r²SCAN predicts that V12W3Mo [P4/mmm] has a site moments (Mo) of -0.04 μB.
r²SCAN predicts that K2O12P4Sr [I-4] has a vibrational free energy (50 K) of 89 meV/atom, a vibrational free energy (100 K) of 87 meV/atom, a vibrational free energy (200 K) of 77 meV/atom, a vibrational free energy (298 K) of 60 meV/atom, a vibrational free energy (600 K) of -22 meV/atom and a vibrational free energy (1000 K) of -183 meV/atom.
r2SCAN+DMFT at 600 K with a fixed double counting, paramagnetic, with an assumed rate for phonons gives FeGa [R-3m] a resistivity at 600 K by DMFT of 191 μΩ cm and a paramagnet's Seebeck coefficient at 600 K by DMFT of -6 μV/K.
r2SCAN+rVV10 with HSE06 band edges gives a ZrSeS/MoSTe heterobilayer (remark: unreliable, as it has next to no gap; this method failed a lab check: barrier for holes) a hole barrier from the lower sheet into the upper of 1.087 eV.
r2SCAN+rVV10 gives Bi2CeK3S6 [C2/m] a net magnetic moment of 0.08 μB/atom.
r²SCAN predicts that BaIrZn2 [Cmcm] has an interband ε2 (0.5 eV) of 38, an interband ε2 (0.75 eV) of 27, an interband ε2 (1 eV) of 24, an interband ε2 (1.25 eV) of 17, an interband ε2 (1.5 eV) of 20 and an interband ε2 (2 eV) of 17.
PET-OMat-S+D3(BJ) (machine-learned potential) gives Al4P2AsSb [Amm2] a formation energy of -0.36 eV/atom.
r²SCAN predicts that MgP4 (magnesium tetraphosphide) [P4_12_12] has an energy above hull of 0.0 meV/atom, a cohesive energy of 3.45 eV/atom and a density of 2.50 g/cm³. In the lab, MgP4 (CdP4 type, P21/c) shows a density of 2.56 g/cm³ (powder, directly measured density).